Calculated properties

Calculations on Mg6Co16Si7 in Fm-3m with r2SCAN yield a Co-3d N(E_F) per eV per Co atom of 0.87 and a Si-3p N(E_F) per eV per Si atom of 0.21.